HSE run on K2PdSe2 [Immm] finished: computed Eg^dir = 2.37 eV